{"compound": "As1 Cu1 Ge1 Te1", "space_group": "R3m", "method": "the Boltzmann equation for a metal (on r²SCAN's electron-phonon coupling, with PBEsol's spin-orbit correction)", "r2SCAN electron mean free path at 300 K, including any spin-orbit correction [nm]": 8.4, "ρph(300 K) from r2SCAN with any SOC correction [uOhm cm]": 55.04, "300 K resistivity of 8-nm-wide square nanowires from r2SCAN, corrected for spin-orbit interaction where applicable [uOhm cm]": 94.0, "τ_Drude (300 K, r2SCAN, SOC-corrected where applicable) [fs]": 15.4, "resistivity anisotropy ρ_max/ρ_min (r2SCAN, with any spin-orbit correction)": 1.49, "minimum over directions of the phonon-limited resistivity ρ at 300 K (r2SCAN, with SOC correction if any) [uOhm cm]": 48.97}